compound	space group	theory	electron effective mass along b [m0]	electron effective mass along a [m0]	effective electron mass along c* [m0]
Tl3Pb2UTe6	C2/m	r2SCAN+rVV10	2.0	3.4	31